C6H20N2O9Pt (space group P-1) by r2SCAN+rVV10 -> hole mass (along b) 15 m_e
PbIn2S4 (space group Pnma) by DFT-r2SCAN -> hole mass (along b) 1.3 m_e, hole mass (along c) 2.1 m_e, hole mass (along a) 2.5 m_e
Lu2MoO6 (space group I-42m) by DFT-r2SCAN -> hole mass (in the ab plane) 1.6 m_e
silver hexafluorotitanate (space group P-31m) by DFT-r2SCAN -> hole mass (in the ab plane) 8.6 m_e, hole mass (along c) 11 m_e
SrCoF4 (space group P21) by r2SCAN+U -> hole mass (along a) 38 m_e
ordered Hf0.5Ti0.5S3 (space group Pm) by r2SCAN+rVV10 -> hole mass (at 2° from a) 0.45 m_e, hole mass (along b) 0.83 m_e, hole mass (at 2° from the normal to the ab plane) 14 m_e
Li2PmSmSe4 (space group P2/m) by DFT-r2SCAN -> hole mass (normal to the bc plane) 0.34 m_e, hole mass (along b) 1.9 m_e, hole mass (along c) 1.9 m_e
KRaVS4 (space group P21/m) by r2SCAN+rVV10 -> hole mass (along b) 0.71 m_e, hole mass (at 13° from a) 2.8 m_e, hole mass (at 13° from the normal to the ab plane) 14 m_e
BaCe2CoN4 (space group Cmcm) by DFT-r2SCAN -> hole mass (along a) 2.0 m_e, hole mass (along c) 5.0 m_e
KLi2AsO4 (space group I-42m) by DFT-r2SCAN -> hole mass (in the ab plane) 4.2 m_e, hole mass (along c) 8.0 m_e
Tl2Cu2TeO6 (space group C2/m) by DFT-r2SCAN -> hole mass (at 7° from [10−1]) 0.78 m_e, hole mass (along b) 2.3 m_e, hole mass (at 19° from [101]) 2.6 m_e
ordered Mg0.5Zn0.5Se (space group P3m1) by DFT-r2SCAN -> hole mass (in the ab plane) 1.6 m_e, hole mass (along c) 1.7 m_e